First-principles data

According to AFQMC on cohesion (against r2SCAN), ZnAg2SiTe4 (space group I-42m) has an AFQMC correction to the cohesive energy of 0.06 eV per atom. At the r2SCAN, harmonic level, Ga2SrAs2O7 (space group R32) (element: O) shows a min ω_opt(Γ) (r2SCAN, < 0 if imaginary) of 46 1/cm, a largest vibrational wavenumber at the Brillouin-zone centre (r2SCAN, LO shift omitted) of 958 1/cm, a minimum r2SCAN phonon frequency at cell-doubling zone-boundary points (negative if imaginary) of 25 1/cm, a largest imaginary phonon frequency (r2SCAN, given as negative, 0 if none) of 0 1/cm, a r²SCAN maximum phonon frequency ω_max of 985 1/cm and an average phonon frequency ⟨ω⟩ calculated with r2SCAN of 348 1/cm. According to MVS, CdCa3O2S2 (space group Pmm2) has an electron effective mass of 0.34 m0. According to r2SCAN meta-GGA, the (013) facet of GaNi2O4 (space group Imma) has a surface energy of 1.35 J/m². According to optB88-vdW, Al5NbTa2 (space group I4/mmm) has an average volume per atom of 16.7 Å³/atom. According to SevenNet-0 (machine-learned potential), AlInB2N4 (space group Pm) has a min. optical phonon freq. at Γ (imag. as negative) of 80.96 1/cm. At the r2SCAN meta-GGA level, a neutral interstitial Ar atom in AlYSi (space group I41md) (30-atom simulation cell) shows a maximum host-atom displacement of 0.674 Å. According to r2SCAN meta-GGA, Al5Pt3Y2 (space group Cmc21) has a minimum Pt–Al interatomic distance of 2.53 Å, a minimum Y–Pt interatomic distance of 2.81 Å and a minimum Y–Al interatomic distance of 3.02 Å. According to DFT (PBEsol), Al3Cd2Ag4 (space group R3m) has an E_f of -0.07 eV per atom. At the r2SCAN meta-GGA level, Mn2CoSi3 (space group Cmmm) (+1.5% uniaxial strain along [100]) shows an average volume per atom of 13.5 Å³/atom. At the r2SCAN meta-GGA level, ZnRu5Nb4 (space group P4/mmm) shows a real part ε1 of the complex permittivity for 633 nm light of 14 and an imaginary permittivity ε″ at 633 nm of 31. At the r2SCAN meta-GGA level, baddeleyite-type HfO2 (remark: without LO-TO splitting) shows a top zone-centre optical mode of 782 1/cm. In experiments on HfO2 (P21/c), the highest zone-centre phonon is 774 cm⁻¹ (monoclinic, highest Raman-active mode, Raman spectroscopy).